Computed values

When Ba2LaNbO6 [R-3, rhombohedral] (on the lattice of Ba2LaBiO6) is calculated with HSE06 hybrid DFT, the calculated smallest direct gap is 4.542 eV.

We ran HISS on a two-dimensional structure of HfTiSnS6 [Cm, monoclinic] (1 layer) and found that its calculated smallest direct gap is 2.220 eV and its directionally averaged hole effective mass (harmonic mean) is 0.368 m_0.